We ran r2SCAN+SOC on In₂ZnTe₂S₂ [P1, triclinic] and found that its undoped thermopower S at 900 K with relaxation time inversely proportional to the DOS is -730 uV/K.
When PbCuTm [P6₃mc, hexagonal] is calculated with hybrid DFT (HSE06), the undoped thermopower S at room temperature with relaxation time inversely proportional to the DOS is 4 uV/K, the undoped thermopower S at 600 K with relaxation time inversely proportional to the DOS is 9 uV/K and the undoped thermopower S at 900 K with relaxation time inversely proportional to the DOS is 13 uV/K.
We ran HSE06+SOC on ThOSe [P4/nmm, tetragonal] and found that its undoped thermopower S at 900 K with relaxation time inversely proportional to the DOS is -256 uV/K.
When Al₄CdAs₄Se [R3m, rhombohedral] is calculated with r2SCAN+SOC, the undoped thermopower S at 900 K with relaxation time inversely proportional to the DOS is -561 uV/K.